DFT results

Formula & Space group & System & Method & Remark & RPBE Ead(OH) [eV] \\
\hline
ilmenite NaBiO3 & R-3 & (0001) surface, slab: large & RPBE & relaxed again to a volume 10% larger than its try's & 2.44 \\